First-principles data

formula; symmetry; theory; result
SiGe7; Amm2, no. 38; Tersoff (force field); "conventional cell volume 356.4 Å³; number of formula units Z 2"
Na2MnSO4F2; P-1, no. 2; r2SCAN meta-GGA; "conventional cell volume (Z = 2) 252.2 Å³; volume per atom 12.61 Å³"